r2SCAN predicts that tetragonal Sr₂Pd₃GaSn₄ intermetallic in P-4m2, tetragonal has a cell volume V of 235.3 Å³, a number of formula units Z of 1 and a volume per atom of 23.53 Å³.